Q: What does r²SCAN give for a two-dimensional structure of 1T-NbTe₂ (1L) (remark: doubtful: it includes the strain energy of another functional's geometry)?
A: The energy of formation is -0.48 eV per atom.

Q: What does r2SCAN+D4 give for NaAl11O17 (P63/mmc)?
A: The energy of formation is -3.26 eV per atom.